Computed values

Formula & Symmetry & Case & Method & Remark & Result \\
\hline
Zr6SnO2F22 & P63mc & - & r²SCAN & - & shear modulus 50.1 GPa; Young's modulus 132 GPa; Poisson ratio 0.31; density 5.03 g/cm³; hydrostatic bulk modulus 118 GPa; universal anisotropy index 0.96 \\
gallium orthotantalate (GaTaO$_{4}$) & No. 65 & conduction electrons & r2SCAN with spin–orbit coupling & - & Seebeck coefficient at 600 K (doping 1e+18 per cm³) -559 μV/K; Seebeck coefficient at 600 K (doping 1e+19 per cm³) -362 μV/K; Seebeck coefficient at 600 K (doping 1e+20 per cm³) -181 μV/K; Seebeck coefficient at 600 K (doping 1e+21 per cm³) -75 μV/K \\
Ag$_{2}$Cu$_{2}$AsO$_{6}$ & No. 12 & - & r2SCAN+U & - & theoretical band gap 0.00 eV \\
dilithium cyanamide (Li$_{2}$CN$_{2}$) & No. 139 & - & r2SCAN with HSE06 band edges & - & p type limit above valence band 1.43 eV; n type limit below conduction band -0.01 eV \\
CaMg3Si4O12 & C2 & at 600 K & r²SCAN & - & lattice thermal conductivity 3.5 W/(m K); isotopically pure lattice thermal conductivity 3.5 W/(m K); lattice thermal conductivity in 100 nm grains 3.1 W/(m K); lattice thermal diffusivity 1.0 mm²/s; isochoric heat capacity 3.33 MJ/(m³ K); heat capacity weighted anharmonic linewidth percent of frequency 3.0 \\
monoclinic UTl₂Cl₅F & Cm & - & r2SCAN+rVV10 & - & mean electron effective mass 18.00 m_e \\
LaSc2Ga4 & Immm & - & r²SCAN & - & bulk modulus 77 GPa \\
Sr$_{2}$CuO$_{2}$Br$_{2}$ & No. 139 & 300 K & r2SCAN+rVV10 & - & lattice thermal conductivity (a) 5.5 W/(m K); lattice thermal conductivity (b) 5.5 W/(m K); lattice thermal conductivity (c) 1.1 W/(m K) \\
Cs$_{4}$SrMg$_{3}$F$_{12}$ & No. 166 & - & r²SCAN & - & hole mass (in the ab plane) 30 m_e \\
Cd$_{4}$Se$_{3}$S & No. 31 & S$_{i}$ center & r2SCAN+rVV10 with HSE06 band edges & - & emission width at 300 K (electron capture at charge +1) 0.31 eV \\
CsCmMo$_{2}$O$_{8}$ & No. 49 & - & r²SCAN & - & mean electron effective mass 3.60 m_e \\
rock-salt ErAs(100) on a rock-salt HoAs(100) substrate & - & - & r2SCAN+rVV10 & - & work of separation 1.90 J/m²; shortest distance across 2.87 Å; contact potential 0.0585 eV \\
Rb$_{2}$CaTa$_{2}$O$_{7}$ & No. 139 & - & r²SCAN & - & field gradient Vzz (Rb) 3.25 ×10²¹ V/m²; field gradient's asymmetry (Rb) 0.00; quadrupole coupling size (Rb) 10.5 MHz; highest NQR line (Rb) 5.25 MHz; field gradient Vzz (Ca) 0.23 ×10²¹ V/m²; field gradient's asymmetry (Ca) 0.00 \\
WMoSeTe$_{3}$ & - & S$_{Te}$ center (site 1 of 3) in a sheet, 1-in-18 replacement & HSE & doubtful & ionization energy 5.39 eV \\
Zr$_{2}$FeNi$_{9}$ & No. 123 & - & GGA-PBEsol & - & volume 12.0 Å³/atom \\
Po$_{2}$Bi$_{2}$S & - & 2D sheet, 180°-twisted bilayer, Po-on-Po stacking & MS0 & - & theoretical smallest direct gap 0.654 eV \\
LiNbO3-type zinc tin trioxide & No. 161 & - & GGA-PBEsol & - & formation energy -1.62 eV/atom \\
V$_{3}$Ir$_{5}$ & No. 38 & - & MACE-MPA-0 (machine-learned potential) & - & formation energy -0.50 eV/atom \\
La$_{4}$SnBi$_{2}$Se & No. 10 & - & r2SCAN+rVV10 & - & states at the Fermi level 0.13 per eV per atom \\
LiCa$_{2}$InCl$_{6}$ & No. 146 & - & r2SCAN+rVV10 & - & energy above hull 57 meV/atom; cohesive energy 3.91 eV/atom; density 2.60 g/cm³ \\
aluminum lanthanum silicon oxynitride glass (Al$_{0.55}$La$_{0.31}$Si$_{0.14}$O$_{1.221}$N$_{0.233}$) & - & - & r²SCAN & a learned potential made the glass & static dielectric constant 14.721 \\
Li$_{3}$NdTm$_{2}$Se$_{6}$ & No. 12 & - & r²SCAN & 4f levels left out & theoretical band gap 1.96 eV \\
CoPtZn$_{2}$ (110) & No. 225 & d$_{slab}$ = 4.2 Å & r²SCAN & - & density of states within about 0.2 eV of the Fermi level 0.442 states/eV per atom; spin polarisation near the Fermi level -4.44 %; largest spin moment on one atom 1.911 μB \\
CsAu2PS4 & I222 & - & r2SCAN+rVV10 shifted to the HSE06 gap & - & onset of direct absorption at 1 per μm 3.09 eV; theoretical onset above band gap 0.44 eV; onset of direct absorption at 10 per μm 3.83 eV; direct absorption at 589 nm 0.00 per μm; efficiency of an ideal solar cell 0.5 μm thick by direct absorption 4.7 % \\